Simulation summary

monoclinic Sr6Y2Ga4O15 (space group C2), yttrium antisite on the strontium site, 2b lattice site, (x, y, z) = (0, 0.94, 0.5), growth limit where this defect forms most easily
functional: r²SCAN with HSE06 band edges
remark: further charges may be stable
E_form (EF at midgap): -0.37 eV

RbZr2(PO4)3 (space group R-3c), Al on Zr's site, in the growth that favours it most
functional: r²SCAN with HSE06 band edges
remark: further charges may be stable
E_form (EF at midgap): 0.45 eV

monoclinic lead titanium oxide (space group C2/c), titanium antisite on the lead site, at the chemical potential limit most favorable to the defect
functional: r²SCAN with HSE06 band edges
E_form (EF at midgap): 1.30 eV

triclinic SrY2Si3O10 (space group P-1), phosphorus at the silicon position, 2i site at (0.38, 0.76, 0.63), under the growth conditions most favorable for the defect
functional: r²SCAN with HSE06 band edges
remark: further charges may be stable
E_form (EF at midgap): 0.02 eV